DFT results

* NaMnVO4 [Pnma]: r2SCAN+U+rVV10 shear elastic modulus 38 GPa, Young's modulus E 101 GPa